Calculations on Al2PBi in I-42d with PBEsol on HSE06 bands + spin-orbit coupling (remark: doubtful) yield a 300 K ab-plane hole mobility μh of 208.9 cm²/(V s) and a μp (⊥ stress, avg., 300 K) of 208.9 cm²/(V s).